DFT results

Formula, Space group, Functional, Remark, Total magnetic moment [μB/formula unit]
CoNi₄Au₃, "Cmmm, No. 65", PBEsol, another spin order may be lower, 3.93
C20H26Cl6N6O4Pu, P-1, r²SCAN+rVV10, -, 0.00